r2SCAN+rVV10 shifted to the HSE06 gap predicts that Cs3Au3As2 [R-3m, No. 166] has a refractive index at long wavelengths of 2.72, an electronic permittivity of 7.42, a refractive index at 589 nm of 3.28, a birefringence at long wavelengths of 0.103, a birefringence at 589 nm of 0.210 and an onset of direct absorption at 1 per μm of 1.99 eV.
r2SCAN+U gives MgInCrO4 [P4122, No. 91] (calculated at 300 K) a median free path (heat carriers) of 300 nm, a median speed (heat carriers) of 3.5 km/s and a median lifetime (heat carriers) of 63 ps.
OFR2 predicts that LaPtGe2Sn [I4mm] has a density of states within about 0.2 eV of the Fermi level of 0.285 states/eV per atom.
r2SCAN gives K2NaSbF6 [P21/c, No. 14] a calculated band gap of 4.57 eV.
r2SCAN+rVV10 gives CaAg2F12 [P-4m2, No. 115] a hole mass (in the ab plane) of 8.1 m_e and a hole mass (along c) of 6.9 m_e.
r2SCAN predicts that SrCo2AsN [Cmcm] has an elastic constant (C11) of 168 GPa, an elastic constant (C12) of 38.5 GPa, an elastic constant (C13) of 81.6 GPa, an elastic constant (C22) of 196 GPa, an elastic constant (C23) of 35.8 GPa and an elastic constant (C33) of 176 GPa.
PBE0 predicts that the Ge_Ga–Mg_Ga pair in beta-Ga2O3 has a transition level above valence band (+1/0) of 0.85 eV.
r2SCAN+rVV10 gives Sc2BiAs [R-3m, No. 166] a shear modulus of 46 GPa and a Young's modulus of 115 GPa.